DFT results

- Sn₃ZnMg₃ (Cmmm, no. 65): r2SCAN field gradient Vzz (Zn) 0.99 ×10²¹ V/m², field gradient's asymmetry (Zn) 0.55, quadrupole coupling size (Zn) 2.91 MHz, highest NQR line (Zn) 0.828 MHz
- MnKSbI₆ (P312, no. 149): r²SCAN+U+rVV10 field gradient Vzz (I) 31.9 ×10²¹ V/m², field gradient's asymmetry (I) 0.95, quadrupole coupling size (I) 531 MHz, highest NQR line (I) 142 MHz
- NiRhIn2 (P4/mmm): r2SCAN field gradient Vzz (In) -4.87 ×10²¹ V/m², field gradient's asymmetry (In) 0.61, quadrupole coupling size (In) 91.0 MHz, highest NQR line (In) 14.7 MHz
- Ga₃RuHf₂ (P6₃/mmc, no. 194): r2SCAN field gradient Vzz (Hf) 7.07 ×10²¹ V/m², field gradient's asymmetry (Hf) 0.00, quadrupole coupling size (Hf) 576 MHz, highest NQR line (Hf) 123 MHz, field gradient Vzz (Ru) 4.68 ×10²¹ V/m², field gradient's asymmetry (Ru) 0.00
- LaNiBC (P4/nmm): r2SCAN field gradient Vzz (C) -2.25 ×10²¹ V/m², field gradient's asymmetry (C) 0.00
- TiPt7Ge2 (I4/mmm): r2SCAN field gradient Vzz (Ti) -0.94 ×10²¹ V/m², field gradient's asymmetry (Ti) 0.00, quadrupole coupling size (Ti) 5.59 MHz, highest NQR line (Ti) 1.20 MHz, field gradient's asymmetry (Ge) 0.00
- C10H8BrNO2 (P-1): r²SCAN+rVV10 field gradient Vzz (N) -6.53 ×10²¹ V/m², field gradient's asymmetry (N) 0.16, quadrupole coupling size (N) 3.23 MHz, highest NQR line (N) 2.55 MHz, field gradient Vzz (Br) 71.1 ×10²¹ V/m², field gradient's asymmetry (Br) 0.04
- LuNaPo₂ (R-3m, no. 166): r²SCAN+rVV10 field gradient Vzz (Na) -0.063 ×10²¹ V/m², field gradient's asymmetry (Na) 0.00, quadrupole coupling size (Na) 0.157 MHz, highest NQR line (Na) 0.079 MHz, field gradient Vzz (Lu) -1.26 ×10²¹ V/m², field gradient's asymmetry (Lu) 0.00
- GaMnMoC (P6₃mc, no. 186): r2SCAN field gradient Vzz (Mo) 0.72 ×10²¹ V/m², field gradient's asymmetry (Mo) 0.00, quadrupole coupling size (Mo) 0.382 MHz, highest NQR line (Mo) 0.114 MHz, field gradient Vzz (Mn) -0.48 ×10²¹ V/m², field gradient's asymmetry (Mn) 0.00
- RuGd₇I₁₂ (R-3, no. 148): r²SCAN+rVV10 field gradient Vzz (Ru) -12.8 ×10²¹ V/m², field gradient's asymmetry (Ru) 0.01, quadrupole coupling size (Ru) 142 MHz, highest NQR line (Ru) 42.7 MHz
- PdNi (Cmcm, no. 63): r2SCAN field gradient Vzz (Ni) -1.05 ×10²¹ V/m², field gradient's asymmetry (Ni) 0.96, quadrupole coupling size (Ni) 4.09 MHz, highest NQR line (Ni) 2.34 MHz, field gradient Vzz (Pd) 1.30 ×10²¹ V/m², field gradient's asymmetry (Pd) 0.81
- PtPd₁₄Fe (Amm2, no. 38): r2SCAN field gradient Vzz (Fe) -1.80 ×10²¹ V/m², field gradient's asymmetry (Fe) 0.78